Simulation summary

GaAlSb2 in Cm by MACE-MPA-0 (machine-learned potential) → shear modulus (VRH average) 16.00 GPa, E_VRH 42.70 GPa, VRH Poisson's ratio 0.334, longitudinal wave velocity of the polycrystalline aggregate 3.300 km/s, polycrystalline transverse sound velocity 1.648 km/s, ΘD (elastic) 190.9 K